Calculated properties

NiRh2Cs2S4 (space group Cm) by GGA-PBEsol -> conventional cell volume 880.3 Å³, number of atoms in the cell 36
K2Ni2Si2O7 (space group P-31m) by r²SCAN+U -> volume of the unit cell 145.5 Å³, number of atoms in the cell 13
mercury(II) telluride (space group F-43m) by GGA-PBE -> cell volume 293.8 Å³, number of formula units Z 4
Ge4SSe3 (space group Pm) by DFT-LDA -> conventional cell volume 168.5 Å³, number of formula units Z 1
NiTaTi2 (space group P4/mmm) by HSE06 hybrid DFT -> cell volume V 62.04 Å³, number of atoms in the cell 4
BaMg2As2O8 (space group R-3) by r2SCAN meta-GGA -> volume of the conventional unit cell (hexagonal axes) 507.6 Å³, number of atoms in the cell 39
Rh2V (space group Immm) by r2SCAN meta-GGA -> volume of the conventional unit cell (Z = 2) 81.18 Å³, volume per atom 13.53 Å³
YIF8 (space group P-1) by r²SCAN+rVV10 -> unit cell volume 1130 Å³, number of formula units Z 8
lutetium orthotantalate (space group Cmmm) by r2SCAN meta-GGA -> cell volume (12 atoms) 154.4 Å³
Mg2HgSTe2 (space group P3m1) by PET-OMat-S (machine-learned potential) -> unit cell volume 187.3 Å³, number of atoms in the cell 6
InCr2 (space group I4/mmm) by r2SCAN meta-GGA -> unit-cell volume 86.16 Å³, number of atoms in the cell 6, volume per atom 14.36 Å³
orthorhombic scandium tungstate by HSE06 hybrid DFT -> conventional cell volume 1267 Å³, number of formula units Z 4, volume per atom 18.63 Å³
Zr8N5 (space group P-4m2) by r2SCAN meta-GGA -> unit cell volume (13 atoms) 194.6 Å³, volume per atom 14.97 Å³
rock-salt strontium monosulfide (space group Fm-3m) by PET-MAD-S 1.6 (machine-learned potential) -> volume of the conventional unit cell 221.2 Å³, number of formula units Z 4
Rb2P3 (space group Fmmm) by r²SCAN+rVV10 -> volume of the unit cell 1248 Å³, number of formula units Z 8
Sr6N2BiSb (space group Fm-3m) by GGA-PBEsol -> volume of the unit cell (40 atoms) 1099 Å³, volume per atom 27.49 Å³
Zn2Cd3Se3STe (space group Cm) by GGA-PBEsol -> volume of the conventional unit cell 518.7 Å³, number of formula units Z 2
Ga8Ni3Y3 (space group Cm) by GGA-PBE -> unit cell volume (Z = 2) 492.8 Å³
Fr2SiS3 (space group C2/m) by r²SCANh -> unit-cell volume 874.3 Å³, number of formula units Z 4
NiPtIrO6 (space group P-31c) by r²SCAN+U -> unit cell volume 193.7 Å³, number of formula units Z 2
HgCo2Gd2 (space group Cmmm) by r2SCAN meta-GGA -> cell volume V 209.7 Å³, number of formula units Z 2, volume per atom 20.97 Å³
InSr2Si2 (space group Cmmm) by r2SCAN meta-GGA -> unit cell volume (10 atoms) 273.6 Å³
AlGaO3 (space group R3c) by GGA-PBE -> unit-cell volume (hexagonal axes, Z = 6) 282.0 Å³, volume per atom 9.400 Å³
Ti2ZrS (space group Cmcm) by r2SCAN meta-GGA -> volume of the conventional unit cell (16 atoms) 262.1 Å³
copper monobromide (space group P-43m) by r²SCAN+D4 -> cell volume V 162.6 Å³, number of atoms in the cell 8
NaAg2AsSe4 (space group I-4) by HSE06 hybrid DFT -> volume of the conventional unit cell (Z = 2) 445.1 Å³
chromium(III) nitride (space group I4/mmm) by GGA-PBEsol -> cell volume (4 atoms) 33.72 Å³
ScCu2Au2Sn (space group Imm2) by GGA-PBEsol -> volume of the conventional unit cell (12 atoms) 201.7 Å³
MgBeGe2P4 (space group I-4) by PET-OMAD-S (machine-learned potential) -> cell volume 312.5 Å³, number of formula units Z 2
PbGaZn2Sr (space group Fmm2) by r2SCAN meta-GGA -> volume of the unit cell 461.9 Å³, number of atoms in the cell 20
ordered CoSe0.5S1.5 (space group Pm) by r2SCAN meta-GGA -> volume of the conventional unit cell (6 atoms) 90.96 Å³
zinc orthosilicate (space group I-42m) by DFT-LDA -> unit cell volume 165.2 Å³, number of atoms in the cell 14